Simulation summary

## trigonal Ag1 Cl6 Co1 Pu1 in P-31c
r2SCAN+U results
ΔEf: -1.54 eV/atom

## RaErAgTe3 in Cmcm
r2SCAN+rVV10 shifted to the HSE06 gap results
long-wavelength refractive index: 2.78
optical dielectric constant: 7.72
refractive index n (λ = 589 nm): 3.12
long-wavelength Δn: 0.081
birefringence value (Δn) at λ = 589 nm: 0.055
direct optical absorption onset E_onset at 1 μm⁻¹: 2.10 eV

## cubic Co2 In1 Mn1 in Fm-3m
HSEsol results
remark: doubtful
wavenumber of the lowest-lying optical phonon at the Brillouin zone centre (negative if imaginary): 178.0 cm^-1

## tetragonal Al5 Mn2 Sc1 in I4/mmm, (116) surface
r²SCAN results
WF: 4.10 eV

## trigonal O6 Sn1 Ti2 in P321
r²SCAN results
net magnetization: 0.00 μ_B/atom

## Co3Bi2S2 in C2/m
r2SCAN+rVV10 results
total DOS at the Fermi energy calculated with SOC: 0.34 per eV per atom

## Hf25.8Ta6.5O67.7 glass
r2SCAN+rVV10 results
remark: a learned potential made the glass; this method failed its lab check; its conductivities tend to be low
AF thermal conductivity at 100 K: 0.387 W/(m·K)
AF thermal conductivity at 150 K: 0.530 W/(m·K)
AF thermal conductivity at 200 K: 0.641 W/(m·K)
AF thermal conductivity at 250 K: 0.724 W/(m·K)
AF thermal conductivity at 400 K: 0.863 W/(m·K)
AF thermal conductivity at 500 K: 0.907 W/(m·K)

## Ag2AlBSe4 in I-4, B vacancy, in the growth that favours it most
r2SCAN with HSE06 band edges results
remark: further charges may be stable
ΔEf(q = +3) with the Fermi energy at the VBM: 2.23 eV
ΔEf(q = +2) with the Fermi energy at the VBM: 2.49 eV
ΔEf(q = +1) with the Fermi energy at the VBM: 2.21 eV
ΔEf(q = -1) with the Fermi energy at the VBM: 2.60 eV
ΔEf(q = -3) with the Fermi energy at the VBM: 4.96 eV

## TaO2(110) on a cubic GeTe(111) substrate
r2SCAN+rVV10 with HSE06 band edges results
remark: this method failed a lab check: a barrier's change between two metals on one substrate
n-type Schottky barrier: 0.567 eV
p-type Schottky barrier: -0.286 eV

## hexagonal Al1 Sb3 Zr5 in P6_3/mcm, substitutional Sn on the Al site, 1 in 4
DFT-LDA results
remark: doubtful: it includes the strain energy of another functional's geometry
ΔE_sub: 0.23 eV

## orthorhombic O4 Ti1 V1 in C222_1
r2SCANh results
calculated direct band gap: 1.45 eV
volumetric mass density: 4.05 g/cm³
ΔE vs. competing phases: 25 meV/atom

## monoclinic Na3 O6 Rh2 Sc1 in C2/m
r²SCAN results
energy above the hull (EAH): 7 meV/atom
E_coh: 4.86 eV/atom
volumetric mass density: 5.25 g/cm³

## rhombohedral Bi1 Cd2 Hf1 O6 in R3
r²SCAN results
Bader volume averaged over Bi sites: 15.2 Å^3
Bader volume averaged over Cd sites: 15.0 Å^3
Bader volume averaged over Hf sites: 10.2 Å^3
Bader volume averaged over O sites: 13.5 Å^3

## orthorhombic In3 Sn2 Sr3 in Cmcm
r²SCAN results
Sr-4d N(EF) per eV per Sr atom: 0.48
In-5s N(EF) per eV per In atom: 0.098
In-5p N(EF) per eV per In atom: 0.40
Sn-5s N(EF) per eV per Sn atom: 0.081
Sn-5p N(EF) per eV per Sn atom: 0.32

## La2Pd2Ga in P4/mbm
r²SCAN results
spectral width of the hyperbolic regime: 0.00 eV
absorptive part ε2 of the interband dielectric function averaged from 800 to 2500 nm: 38

## interface of In0.4375Ga0.5625As0.5Sb0.5 with AlAs1−xSbx (x = 0.875), (001) orientation, at the in-plane lattice constant of InAs
HSE06 + SOC results
Ec(AlAs0.125Sb0.875) - Ec(In0.4375Ga0.5625As0.5Sb0.5): 0.924 eV
Ev(In0.4375Ga0.5625As0.5Sb0.5) - Ev(AlAs0.125Sb0.875): 0.239 eV
calculated bandgap of In0.4375Ga0.5625As0.5Sb0.5: 0.334 eV
calculated bandgap of AlAs0.125Sb0.875: 1.50 eV

## Cu6SnTeSe4S4 in Imm2
GGA-PBEsol results
N(E) within ~0.4 eV of EF: 0.374 states/eV per atom

## orthorhombic Ca2 P1 Pd2 in Immm
r²SCAN results
DOS at EF: 0.20 per eV per atom

## monoclinic Ca1 Fe1 La1 O6 Ti1 in Pc, at 300 K
r2SCAN+U results
median free path ℓ of the phonons that carry heat: 32 nm
median group speed of heat-conducting phonon modes: 3.5 km s⁻¹
median lifetime of heat-carrying phonons: 9.8 ps

## monoclinic Ba3 In2 P4 in C2/c, substitutional Mg on the In site, in the growth that favours it most
r2SCAN+rVV10 with HSE06 band edges results
defect formation enthalpy with the Fermi energy at midgap: 0.13 eV

## cubic Mg1 Ru2 Sn1 in Fm-3m
r²SCAN results
minimum Mg–Ru interatomic distance: 2.72 angstrom
minimum Ru–Sn interatomic distance: 2.72 angstrom

## hexagonal K4Er(P3O9)2Cl·3H2O in P6_3/m
r2SCAN shifted to the HSE06 gap results
long-wavelength refractive index: 1.56
optical dielectric constant: 2.44
refractive index n (λ = 589 nm): 1.57
long-wavelength Δn: 0.031
birefringence value (Δn) at λ = 589 nm: 0.032
νd: 75

## wurtzite-stannite Cu2MnGeSe4, (010) surface, 2 Se termination above 2 Cu, from the bulk band edges
r²SCAN results
valence band maximum below the vacuum level: 5.09 eV

## Hf2TiPt4Sb4 in I-42m
r2SCAN + SOC results
remark: The undoped crystal's own electrons and holes change the coefficient by 10 μV/K or more up to 10¹⁸ per cm³ at 900 K, and the second set's often at heavier doping and lower temperature too. Those values hang on the gap, and on giving electrons and holes the same relaxation time. HSE06 gives these bands a gap of 1.19 eV
undoped electrical conductivity over relaxation time at 600 K: 0.00076 ×10¹⁸ per Ω m s
undoped electrical conductivity over relaxation time at 900 K: 0.030 ×10¹⁸ per Ω m s

## amorphous Ta2O5, Fe on Ta's site, mean over sites, Fermi level at the valence band's top, against bcc Fe and bcc Ta
r²SCAN results
remark: the same calculation in HSE06 failed its lab check; a learned potential made the glass
formation energy for q = 0: 7.55 eV
formation energy for q = -1: 8.36 eV
formation energy for q = -2: 9.78 eV
formation energy for q = -3: 13.05 eV
formation energy for q = -4: 16.98 eV

## orthorhombic Li1 Mg2 S8 Tl1 Zn4 in Pmn2_1
r2SCAN+rVV10 results
volumetric mass density: 3.84 g/cm³
ΔE vs. competing phases: 23 meV/atom
E_coh: 3.51 eV/atom

## β-Al0.75Ga1.25O3/β-Al0.75In0.25GaO3 on β-Al0.75In0.25GaO3(001)
a dielectric-dependent hybrid + SOC results
Ec(β-Al0.75In0.25GaO3) - Ec(β-Al0.75Ga1.25O3): -0.206 eV
calculated bandgap of β-Al0.75Ga1.25O3: 5.711 eV
calculated bandgap of β-Al0.75In0.25GaO3: 5.496 eV

## monoclinic F2 Se1 V1 in P2_1/c
r2SCAN+U+rVV10 results
volume per atom: 16.9 Å³ per atom

## monoclinic Br1 Cs2 O2 in C2/m
r2SCAN+rVV10 results
main component Vzz of the EFG tensor at Cs: -2.98 ×10²¹ V/m²
cesium electric field gradient (EFG) asymmetry parameter: 0.36
Cs NQCC (absolute value): 0.247 MHz
Cs NQR frequency ν_NQR (highest line): 0.052 MHz
main component Vzz of the EFG tensor at Br: 0.52 ×10²¹ V/m²
bromine electric field gradient (EFG) asymmetry parameter: 0.28

## tetragonal Ca1 Cu2 F8 in I422
r²SCAN results
K: 38.8 GPa

## trigonal C1 N2 Nd2 O2 in P-3m1
HSE results
remark: 4f levels left out
calculated direct band gap: 4.97 eV

## Mo3Te4(10-11)/TiSi(210)
r2SCAN+rVV10 results
work of interfacial separation: 1.27 J m-2
shortest nearest-neighbor distance across the interface: 2.59 angstrom
work function difference (Mo3Te4 minus TiSi): 0.48 eV